{"compound": "cubic neodymium zirconate", "space_group": "Fd-3m, no. 227", "method": "r²SCAN", "unit-cell volume [Å³]": 1228, "number of atoms in the cell": 88}
{"compound": "CoPd2NiGe4", "space_group": "Pm", "method": "DFT-LDA", "unit-cell volume [Å³]": 112.1, "number of formula units Z": 1}
{"compound": "Sm2ZnIn", "space_group": "P4/mmm", "method": "r²SCAN", "unit-cell volume (Z = 1) [Å³]": 111.5}
{"compound": "trigonal CdGeTeO6", "space_group": "P-31c, no. 163", "method": "r²SCAN", "unit-cell volume (Z = 2) [Å³]": 215.3, "volume per atom [Å³]": 11.96}
{"compound": "rhombohedral K7BaY2B15O30", "space_group": "R32, no. 155", "method": "r²SCAN", "unit-cell volume (hexagonal axes) [Å³]": 2322, "number of formula units Z": 3, "volume per atom [Å³]": 14.07}
{"compound": "CsNaPd4Ge4", "space_group": "Pmc21", "method": "r²SCAN", "unit-cell volume [Å³]": 454.0, "number of formula units Z": 2}
{"compound": "trigonal TiAl4C4", "space_group": "P-3m1, no. 164", "method": "r²SCAN", "unit-cell volume [Å³]": 100.2, "number of atoms in the cell": 9}
{"compound": "trigonal TiNb3CN3", "space_group": "P3m1, no. 156", "method": "MACE-MPA-0 (machine-learned potential)", "unit-cell volume [Å³]": 85.94, "number of atoms in the cell": 8}